Simulation summary

| Formula | Symmetry | System | Method | Remark | Result | expt. |
|---|---|---|---|---|---|---|
| TaNb₆In | Pm-3, #200 | - | r2SCAN | - | states at the Fermi level 0.73 per eV per atom | - |
| Ac₂(CN₂)Se₂ | C2/m, #12 | - | r2SCAN | - | electron density of states mass 3.6 m_e; effective density of conduction states at 300 K 1.7e+20 per cm³; distance to the next conduction band 0.58 eV; hole mass 1.2 m_e; hole density of states mass 3.3 m_e; effective density of valence states at 300 K 1.5e+20 per cm³ | - |
| Ni4Ru3Al | Pmmm | +1.5% biaxial strain in the (001) plane | WC | - | density of states within about 0.2 eV of the Fermi level 1.231 states/eV per atom | - |
| RuO₂ | I4₁/amd, #141 | - | r2SCAN | - | density 6.15 g/cm³; cohesive energy 4.96 eV/atom; states at Fermi level 0.255 per eV per atom | RuO2 (P42/mnm): cohesive energy = 5.02 eV per atom (heats of formation); RuO2 (rutile, P42/mnm): density = 7.2 g/cm³ (directly measured density) |
| Zr2Ti2W3N7 | R3m | - | PET-OMat-S (machine-learned potential) | - | volume 10.6 Å³/atom | - |
| Tl₄HfTiO₁₀ | P2₁/m, #11 | - | HSE06 | - | magnetic moment 0.00 μB/atom | - |
| Ag₂PdO₂ | Immm, #71 | - | r2SCAN | - | gap slope with pressure 20.1 meV/GPa; computed gap slope with log volume -2.01 eV; computed least direct gap slope with log volume -1.62 eV; hydrostatic bulk modulus 99.8 GPa | - |
| NaFe3O5 | Pnnm | - | r2SCAN+U | - | bulk modulus 133 GPa | - |
| RuAsSe | P21/c | - | r2SCAN | - | elastic constant (C11) 288 GPa; elastic constant (C12) 73.2 GPa; elastic constant (C13) 73.3 GPa; elastic constant (C22) 345 GPa; elastic constant (C23) 63.0 GPa; elastic constant (C33) 298 GPa | - |
| BaSiSb₂ (102) surface | I-42d, #122 | - | r2SCAN+rVV10 | - | surface energy 0.58 J/m2 | - |
| RbPbSbO4 | P21/m | - | r2SCAN | - | energy above hull 140 meV/atom; cohesive energy 3.96 eV/atom; density 5.24 g/cm³; formation energy with spin-orbit coupling -1.419 eV/atom | - |
| SrP2S6 | C2/c | - | r2SCAN+rVV10 | - | hole mass (along [10−1]) 0.63 m_e; hole mass (at 23° from the normal to the ab plane) 2.1 m_e; hole mass (along b) 32 m_e | - |
| TaO₂ | I4₁/a, #88 | - | r2SCAN | - | rms displacement along one axis at 298 K (Ta) 0.056 Å; rms displacement along one axis at 298 K (O) 0.080 Å | - |
| In2Se3-oct on GeS | - | - | r2SCAN+rVV10 with HSE06 band edges | unreliable, as it has next to no gap; this method failed a lab check: barrier for holes | hole barrier from the lower sheet into the upper 1.143 eV | - |
| GaUBr₅ | C2/c, #15 | - | r2SCAN+U | - | mean Bader charge (Ga) 0.74 e; mean Bader charge (U) 2.25 e; mean Bader charge (Br) -0.60 e | - |
| AcCuOS | P4/nmm | - | HSE06 | - | computed band gap 2.82 eV | - |